Simulation summary

At the GGA-PBEsol level, monoclinic zinc tungstate shows a volume of the unit cell of 131.6 Å³ and a number of atoms in the cell of 12.

At the HSE06 level, BaLaNO in R3m shows a volume of the unit cell (hexagonal axes, Z = 3) of 236.4 Å³ and a volume per atom of 19.70 Å³.

At the r²SCAN+U level, GaO4V2 in C2/c shows a volume of the unit cell of 594.2 Å³ and a number of atoms in the cell of 56.

According to r²SCAN, MnBr3 in P-31m has a volume of the unit cell of 246.2 Å³ and a number of atoms in the cell of 8.

At the GGA-PBEsol level, Ag2SiTe3 in P2_1/c shows a volume of the unit cell (Z = 4) of 669.4 Å³.

At the r²SCAN level, C2MoN4Ta4W in Cm shows a volume of the unit cell of 272.6 Å³ and a number of formula units Z of 2.

At the GGA-PBEsol level, GeNi2Sr in P6_3/mmc shows a volume of the unit cell of 149.1 Å³ and a number of atoms in the cell of 8.

According to r²SCAN, AgAuGa2O4 in P-6m2 has a volume of the unit cell of 96.00 Å³ and a number of formula units Z of 1.